| formula | space group | theory | remark | result | expt. |
|---|---|---|---|---|---|
| eta-TiNi₃ | P6₃/mmc | DFT (r2SCAN) | - | phonon contribution to the entropy (T = 50 K) 3.6 J/(mol K); phonon contribution to the entropy (T = 100 K) 24.0 J/(mol K); phonon contribution to the entropy (T = 200 K) 70.4 J/(mol K); phonon contribution to the entropy (T = 298 K) 104.8 J/(mol K); phonon contribution to the entropy (T = 600 K) 171.2 J/(mol K); phonon contribution to the entropy (T = 1000 K) 221.6 J/(mol K) | standard entropy = 104.6 J/(mol K) (298 K) |
| amorphous In76Zn18Hf6 oxide | - | r2SCAN+rVV10 | a learned potential made the glass | phonon entropy S_ph (T = 300 K) 2.72 k_B per atom; zero-point energy 59.5 meV per atom | - |